Simulation summary

| formula | space group | case | method | surface energy per unit area [J/m²] |
|---|---|---|---|---|
| Co₂CaGeN | Cmcm | (112) surface plane | r2SCAN | 1.29 |
| RbPbAt3 | R3c | (05-54) surface | r2SCAN+rVV10 | 0.20 |
| RuBeSi | Fdd2 | (100) surface | r2SCAN | 2.28 |
| Gd4Bi3 | I-43d | (211) surface | r2SCAN+rVV10 | 1.08 |
| Ru₃WTi₄ | P4/mmm | (110) surface plane, thickness t = 4.3 Å | r2SCAN | 2.55 |
| Sc₂CaBaO₅ | P4/mmm | (101) surface plane | r2SCAN | 0.99 |
| GeB₄Se₄ | I4̄ | (001) surface plane | r2SCAN+rVV10 | 0.96 |
| β-NaFeO2-type SnMgN₂ | - | (110) surface plane | r2SCAN | 1.77 |